DFT results

Within DFT (PBEsol), Mg4Rh5Ge [P4/mmm] is found to have a cell volume of 143.8 Å³, a number of formula units Z of 1 and a volume per atom of 14.38 Å³.

Within DFT (PBEsol), orthorhombic TiMoH [Amm2] is found to have a cell volume (Z = 2) of 68.10 Å³.

Within MS2, rhombohedral AgCu₃Ni₂Sn₂ [R3m] is found to have a cell volume V (hexagonal axes) of 335.6 Å³ and a number of atoms in the cell of 24.

Within HSE06+D3, orthorhombic Ba₂BiInSe₅ [Cmc2₁] is found to have a unit cell volume of 1044 Å³ and a number of atoms in the cell of 36.

Within vdW-DF3-opt2, Heusler Mn2VAl [Fm-3m] is found to have a unit cell volume (16 atoms) of 191.7 Å³.

Within MACE-MPA-0 (machine-learned potential), cubic ordered Si₀.₇₅Ge₀.₂₅C [Pm3̄m] is found to have a volume of the unit cell (8 atoms) of 73.45 Å³.

Within DFT (r2SCAN), hexagonal LaCu₂Al₃ [P6/mmm] is found to have a unit cell volume (Z = 1) of 105.7 Å³ and a volume per atom of 17.62 Å³.

monoclinic BaV₂F₁₂ [C2] was studied in r2SCAN+rVV10, where its unit cell volume equals 420.0 Å³ and its number of atoms in the cell equals 30.

monoclinic La₂₄Al₇TiO₄₈ [Cm] was studied in hybrid DFT (HSE06), where its unit cell volume equals 2488 Å³ and its number of formula units Z equals 2.

tetragonal Y₂AuZn₃ [P4mm] was studied in DFT (PBEsol), where its volume of the conventional unit cell equals 116.1 Å³, its number of atoms in the cell equals 6 and its volume per atom equals 19.35 Å³.

orthorhombic SrNi₂Si [Pmmn] was studied in r2SCAN+rVV10, where its unit-cell volume (8 atoms) equals 145.0 Å³ and its volume per atom equals 18.12 Å³.

Within DFT (PBE), monoclinic NaCr₂O₄ [C2/m] is found to have a unit cell volume (14 atoms) of 163.7 Å³.